{"formula": "CsPbCl3 (cubic, Pm-3m, 5 atoms per cell)", "source": "experimental", "unit cell volume [Å³]": 176}
{"formula": "ZrO2 (tetragonal, P42/nmc, Z = 2, powder, XRD)", "source": "experimental", "unit cell volume [Å³]": 67}